Computed values

orthorhombic YBiS₃ (space group Pnma) | r²SCAN+D4 | volume of the conventional unit cell: 463.2 Å³ | number of atoms in the cell: 20
Sn2OIF (space group Cccm) | MS2 | unit cell volume (Z = 4): 444.4 Å³ | volume per atom: 22.22 Å³
BaAgO2 (space group Cmmm) | GGA-PBEsol | volume of the unit cell (16 atoms): 275.0 Å³
hexagonal Mg₁₄CuZn (space group P6̄m2) | r²SCAN | unit cell volume: 333.0 Å³ | number of atoms in the cell: 16 | volume per atom: 20.81 Å³